Within r2SCAN+U, KW3Cl9 (P-31m) is found to have an elastic stiffness constant C11 of 25.8 GPa, an elastic stiffness constant C12 of 9.3 GPa, an elastic stiffness constant C13 of 6.4 GPa, an elastic stiffness constant C33 of 32.2 GPa, an elastic stiffness constant C44 of 5.3 GPa and an elastic stiffness constant C15 of 0.2 GPa.